Computed values

r2SCAN+U run on K4UNb3O12 (potassium uranium niobium oxide) (Im-3m, cubic) finished: magnitude of e²qQ/h at the Nb site = 61.3 MHz, highest zero-field quadrupole resonance frequency of the Nb nuclei = 10.2 MHz
DFT (r2SCAN) run on Ca-Zn-Sn compound Ca2ZnSn3 (P63/mmc, hexagonal) finished: magnitude of e²qQ/h at the Zn site = 26.3 MHz, highest zero-field quadrupole resonance frequency of the Zn nuclei = 7.88 MHz
DFT (r2SCAN) run on ordered CaMg0.5Zn1.5Si2 (P-4m2, tetragonal) finished: magnitude of e²qQ/h at the Mg site = 4.30 MHz, highest zero-field quadrupole resonance frequency of the Mg nuclei = 1.29 MHz
DFT (r2SCAN) run on CdInIO6 (P-31c, trigonal) finished: magnitude of e²qQ/h at the O site = 8.73 MHz, highest zero-field quadrupole resonance frequency of the O nuclei = 2.45 MHz
r2SCAN+rVV10 run on FrTlI2 (francium thallium iodide) (R-3m, rhombohedral) finished: magnitude of e²qQ/h at the I site = 5.62 MHz, highest zero-field quadrupole resonance frequency of the I nuclei = 1.69 MHz
DFT (r2SCAN) run on MnCu6Zn2 (C2/m) finished: magnitude of e²qQ/h at the Zn site = 1.21 MHz, highest zero-field quadrupole resonance frequency of the Zn nuclei = 0.320 MHz
DFT (r2SCAN) run on BiGeTeO6 (P-31c, trigonal) finished: magnitude of e²qQ/h at the O site = 6.09 MHz, highest zero-field quadrupole resonance frequency of the O nuclei = 1.78 MHz
DFT (r2SCAN) run on Sc-Pd-Zn compound ScPd2Zn9 (R-3m, rhombohedral) finished: magnitude of e²qQ/h at the Pd site = 23.7 MHz, highest zero-field quadrupole resonance frequency of the Pd nuclei = 7.11 MHz
DFT (r2SCAN) run on LaY6In (P4/mmm) finished: magnitude of e²qQ/h at the In site = 65.9 MHz, highest zero-field quadrupole resonance frequency of the In nuclei = 11.0 MHz
r2SCAN+U run on SrLaCoFeO6 (Cm) finished: magnitude of e²qQ/h at the La site = 18.3 MHz, highest zero-field quadrupole resonance frequency of the La nuclei = 3.59 MHz, principal component of the electric field gradient at the cobalt site = 11.8 ×10²¹ V/m², EFG asymmetry parameter η at the Co site = 0.25, magnitude of e²qQ/h at the Co site = 120 MHz, highest zero-field quadrupole resonance frequency of the Co nuclei = 25.5 MHz
r2SCAN+U+rVV10 run on KMnIn2Cl5 (potassium manganese indium chloride) (Cmc21, orthorhombic) finished: magnitude of e²qQ/h at the Mn site = 16.7 MHz, highest zero-field quadrupole resonance frequency of the Mn nuclei = 4.48 MHz
r2SCAN+U run on perovskite LuCrO3 finished: magnitude of e²qQ/h at the Cr site = 2.80 MHz, highest zero-field quadrupole resonance frequency of the Cr nuclei = 1.43 MHz
r2SCAN+rVV10 run on Ac2RhBr (R-3m) finished: magnitude of e²qQ/h at the Br site = 16.3 MHz, highest zero-field quadrupole resonance frequency of the Br nuclei = 8.14 MHz
DFT (r2SCAN) run on Zn-Ga-Bi compound ZnGa4Bi (C2/m, monoclinic) finished: magnitude of e²qQ/h at the Bi site = 92.8 MHz, highest zero-field quadrupole resonance frequency of the Bi nuclei = 14.6 MHz
r2SCAN+rVV10 run on Na2MnGe2Se6 (I4/mcm, tetragonal) finished: magnitude of e²qQ/h at the Mn site = 16.0 MHz, highest zero-field quadrupole resonance frequency of the Mn nuclei = 4.81 MHz, principal component of the electric field gradient at the germanium site = 4.24 ×10²¹ V/m², EFG asymmetry parameter η at the Ge site = 0.59, magnitude of e²qQ/h at the Ge site = 20.1 MHz, highest zero-field quadrupole resonance frequency of the Ge nuclei = 3.25 MHz
DFT (r2SCAN) run on Ba-In-Ga compound Ba3In2Ga3 (P63/mmc, hexagonal) finished: magnitude of e²qQ/h at the Ga site = 9.00 MHz, highest zero-field quadrupole resonance frequency of the Ga nuclei = 4.51 MHz
r2SCAN+rVV10 run on Ca-Zr-Bi compound CaZrBi (I4/mmm, tetragonal) finished: magnitude of e²qQ/h at the Zr site = 20.9 MHz, highest zero-field quadrupole resonance frequency of the Zr nuclei = 5.69 MHz, principal component of the electric field gradient at the bismuth site = 4.89 ×10²¹ V/m², EFG asymmetry parameter η at the Bi site = 0.00, magnitude of e²qQ/h at the Bi site = 49.9 MHz, highest zero-field quadrupole resonance frequency of the Bi nuclei = 8.31 MHz
r2SCAN+rVV10 run on RbCuUTe3 (rubidium copper uranium telluride) (Cmcm, orthorhombic) finished: magnitude of e²qQ/h at the Cu site = 2.37 MHz, highest zero-field quadrupole resonance frequency of the Cu nuclei = 1.19 MHz
r2SCAN+rVV10 run on C12H6N18ORb2 (C2/c, monoclinic) finished: magnitude of e²qQ/h at the O site = 8.57 MHz, highest zero-field quadrupole resonance frequency of the O nuclei = 2.33 MHz
DFT (r2SCAN) run on CsBe2AcF8 (cesium beryllium actinium fluoride) (R-3, rhombohedral) finished: magnitude of e²qQ/h at the Be site = 0.520 MHz, highest zero-field quadrupole resonance frequency of the Be nuclei = 0.260 MHz, principal component of the electric field gradient at the actinium site = -1.18 ×10²¹ V/m², EFG asymmetry parameter η at the Ac site = 0.00
DFT (r2SCAN) run on Sr-Au-Zn-Ga compound Sr2Au4ZnGa3 (P-4m2, tetragonal) finished: magnitude of e²qQ/h at the Zn site = 7.74 MHz, highest zero-field quadrupole resonance frequency of the Zn nuclei = 2.32 MHz
r2SCAN+rVV10 run on C8H5FeNO2S (P21/m, monoclinic) finished: magnitude of e²qQ/h at the S site = 35.8 MHz, highest zero-field quadrupole resonance frequency of the S nuclei = 17.9 MHz
r2SCAN+rVV10 run on Ba2Mn2Sb2O (P63/mmc) finished: magnitude of e²qQ/h at the Sb site = 114 MHz, highest zero-field quadrupole resonance frequency of the Sb nuclei = 34.3 MHz, principal component of the electric field gradient at the oxygen site = 4.40 ×10²¹ V/m², EFG asymmetry parameter η at the O site = 0.03, magnitude of e²qQ/h at the O site = 2.72 MHz, highest zero-field quadrupole resonance frequency of the O nuclei = 0.817 MHz
DFT (r2SCAN) run on Ag3TaI2F6 (C2/m, monoclinic) finished: magnitude of e²qQ/h at the I site = 345 MHz, highest zero-field quadrupole resonance frequency of the I nuclei = 95.7 MHz